[r2SCAN] hexagonal Hf₄CuInN₂ (space group P6̄m2): cell volume = 126.6 Å³, number of formula units Z = 1
[PBEsol] rhombohedral Ta₈C₅ (space group R3̄m): unit-cell volume (hexagonal axes, Z = 3) = 502.4 Å³
[r2SCAN] orthorhombic MgVO₃ (space group Cmcm): cell volume V (Z = 4) = 276.6 Å³
[MACE-MPA-0+D3(BJ) (machine-learned potential)] monoclinic AgGaSTe (space group Cc): volume of the unit cell = 406.1 Å³, number of atoms in the cell = 16
[optB86b-vdW] B2 YRh: conventional cell volume = 39.36 Å³, number of atoms in the cell = 2
[r2SCAN] monoclinic PtPd₃Ge₄ (space group Pm): unit cell volume (Z = 1) = 129.8 Å³, volume per atom = 16.23 Å³
[PBEsol] monoclinic AgPbCl₃ (space group Pm): conventional cell volume = 156.8 Å³, number of atoms in the cell = 5
[r2SCAN+U] MnF2 (space group Fd-3m): unit cell volume (Z = 8) = 773.0 Å³, volume per atom = 32.21 Å³
[r2SCAN+rVV10] CsCa2Br5 (space group I4/mcm): unit cell volume (32 atoms) = 1008 Å³, volume per atom = 31.49 Å³
[r2SCAN+U] FeSb2O6 (space group Immm): cell volume = 433.1 Å³, number of atoms in the cell = 36
[CHGNet 0.3.0 (machine-learned potential)] tetragonal Ba₂GaFeO₄F₂ (space group I4/mmm): volume of the conventional unit cell = 272.4 Å³, number of formula units Z = 2, volume per atom = 13.62 Å³
[LDA] K2PbGeO4 (space group C2): unit cell volume = 258.6 Å³, number of formula units Z = 2